Calculated properties

crystal, space group, method, volume per atom [Å³/atom]
monoclinic CuVBr4, "P2/c, No. 13", r2SCAN+U+rVV10, 26